Computed values

thallium(I) telluride (space group C2/m, monoclinic) (at the lattice parameters of In2Te) was studied in r2SCAN, where its lowest zone-center optical phonon frequency (negative if imaginary) equals 12.16 1/cm.